Compound	Symmetry	Method	Result
Ge₇Si	No. 156	PET-MAD-S 1.6 (machine-learned potential)	volume of the unit cell 360.9 Å³; number of formula units Z 2
Mg2ZnSTe2	P3m1	MACE-MPA-0+D3(BJ) (machine-learned potential)	volume of the unit cell (6 atoms) 171.1 Å³; volume per atom 28.52 Å³
SiGeC2	P4/mmm	RPBE	volume of the unit cell (4 atoms) 38.68 Å³
SrMg₂Pt	No. 63	r2SCAN	volume of the unit cell 398.6 Å³; number of atoms in the cell 16
Pt2Cu	P63/mmc	PET-OMAD-S (machine-learned potential)	volume of the unit cell 83.74 Å³; number of formula units Z 2
InAg₃O₂	No. 51	PBE	volume of the unit cell (Z = 2) 240.0 Å³; volume per atom 20.00 Å³
InGaTlSb₃	No. 9	HSE06	volume of the unit cell (24 atoms) 805.9 Å³
ZnAlAsSe	No. 160	r2SCAN	volume of the unit cell (hexagonal axes, 12 atoms) 273.1 Å³; volume per atom 22.76 Å³
SrAl2O4	P21/m	SevenNet-0 (machine-learned potential)	volume of the unit cell 160.3 Å³; number of atoms in the cell 14; volume per atom 11.45 Å³
LaAuO₂	No. 57	r2SCAN	volume of the unit cell 295.0 Å³; number of formula units Z 4; volume per atom 18.44 Å³
V₄CoNi₄	No. 139	PET-OMat-S (machine-learned potential)	volume of the unit cell 211.3 Å³; number of atoms in the cell 18
SrCa7Co6Fe2O24	Amm2	r2SCAN+U	volume of the unit cell 856.0 Å³; number of formula units Z 2